Calculated properties

r2SCAN+rVV10 run on monoclinic Cu₂HgSiTe₂Se₂ (C2), (110) surface finished: surface energy per unit area = 0.50 J/m2
r2SCAN run on orthorhombic perovskite scandium chromite, (121) surface finished: surface energy per unit area = 1.65 J/m2
r2SCAN run on orthorhombic yttrium trifluoride, (010) surface finished: surface energy per unit area = 0.65 J/m2
r2SCAN run on GeSi2O6 (C2/c), (101) surface finished: surface energy per unit area = 1.07 J/m2
r2SCAN run on D1a WNi₄, (101) surface, spin polarization neglected finished: surface energy per unit area = 3.10 J/m2
r2SCAN run on rhombohedral PrPaC₂ (R3̄m), (101̄7) surface finished: surface energy per unit area = 1.21 J/m2
r2SCAN run on cubic TbCu₄Cd (F4̄3m), (110) surface finished: surface energy per unit area = 1.58 J/m2
LDA run on trigonal Ba₂SH₂ (P3̄m1), (112̄0) surface, 8.9 Å thick film (remark: doubtful: it includes the strain energy of another functional's geometry) finished: surface energy per unit area = 0.59 J/m2
r2SCAN run on rhombohedral ZrSnO₃ (R3m), (112̄3) surface finished: surface energy per unit area = 0.98 J/m2
r2SCAN run on monoclinic RbIrNbO₆ (P2), (111) surface (remark: perhaps lowered by a distortion) finished: surface energy per unit area = 0.70 J/m2
r2SCAN run on AlF3 (P4/mbm), (310) surface, ending in AlF3 over 2 F finished: surface energy per unit area = 1.39 J/m2
SG4 run on NbW4Mo (C2/m), (100) surface, 11.7 Å film (remark: doubtful: it includes the strain energy of another functional's geometry) finished: surface energy per unit area = 3.87 J/m2
mBEEF run on tetragonal AcZnPO (P4/nmm), (100) surface, 6.1 Å thick film (remark: doubtful: it includes the strain energy of another functional's geometry) finished: surface energy per unit area = 0.90 J/m2
r2SCAN run on orthorhombic Mg₂GaPN₄ (Pmn2₁), (120) surface finished: surface energy per unit area = 1.61 J/m2
PBEsol run on Sr5Tl3 (I4/mcm), (102) surface finished: surface energy per unit area = 0.50 J/m2
r2SCAN run on MgZr2O5 (Cmcm), (100) surface, ending in MgZr2O5 over MgZr2O5 finished: surface energy per unit area = 1.06 J/m2